Compound; Symmetry; Theory; Result
C₄H₁₂O₁₄P₂Zn; P1̄, no. 2; r²SCAN+rVV10 shifted to the HSE06 gap; "refractive index (589 nm, 39° from c) 1.52; n(589 nm) at 39° from the a axis 1.57; principal refractive index at 589 nm approximately along b* 1.62"
LiBaP; P6₃/mmc, no. 194; r²SCAN+rVV10 shifted to the HSE06 gap; "n(E ⊥ c) at 589 nm 3.29; refractive index along the c axis at 589 nm 3.46"
C₈H₂₀Br₄N₂Pb; P2₁/c, no. 14; r²SCAN shifted to the HSE06 gap+SOC; "refractive index at 589 nm for light polarized almost perpendicular to the bc plane 1.90; refractive index along the b axis at 589 nm 2.05; refractive index (589 nm, 3° from c) 2.05"
C₁₀H₁₀O₂; P1̄, no. 2; r²SCAN+rVV10 shifted to the HSE06 gap; "principal refractive index at 589 nm approximately along b* 1.56; n(589 nm) at 20° from the a axis 1.90; refractive index (589 nm, 26° from c) 2.52"
Cs₂MgBr₄; P2₁/m, no. 11; r²SCAN+rVV10 shifted to the HSE06 gap; "refractive index along the b axis at 589 nm 1.70; refractive index at 589 nm for light polarized almost perpendicular to the bc plane 1.71; refractive index (589 nm, 5° from c) 1.71"
CaInBr3; Cmcm; r²SCAN+rVV10 shifted to the HSE06 gap; "n (E ∥ a, λ = 589 nm) 2.11; refractive index along the b axis at 589 nm 2.12; refractive index along the c axis at 589 nm 2.10"
PbHoCuSe₃; Pnma, no. 62; r²SCAN shifted to the HSE06 gap; "n (E ∥ a, λ = 589 nm) 3.47; refractive index along the b axis at 589 nm 3.68; refractive index along the c axis at 589 nm 3.46"
Rb₂Sn₃Br₈; C2/m, no. 12; r²SCAN+rVV10 shifted to the HSE06 gap; "refractive index at 589 nm for light polarized almost perpendicular to the bc plane 2.10; refractive index along the b axis at 589 nm 2.10; refractive index (589 nm, 7° from c) 2.14"